Simulation summary

| compound | symmetry | method | result |
|---|---|---|---|
| Cu1 Pd7 | Fm-3m, no. 225 | GFN1-xTB (tight binding) | cell volume V 494.9 Å³; number of formula units Z 4; volume per atom 15.46 Å³ |
| Br6 K1 Pd1 Tl1 | C2, no. 5 | r²SCAN+rVV10 | cell volume V 587.3 Å³; number of atoms in the cell 18 |